Simulation summary

Within DFT-PBEsol, Mg2La2ZnCdIn2 (P-4m2) is found to have a unit cell volume of 195.5 Å³ and a number of formula units Z of 1. Within DFT (r2SCAN), Hf$_4$MoSi$_8$W$_3$ (Pm) (remark: doubtful: it relaxed to a cell whose proportions differ from the given one's by over 8%) is found to have a unit cell volume of 247.9 Å³, a number of formula units Z of 1 and a volume per atom of 15.49 Å³.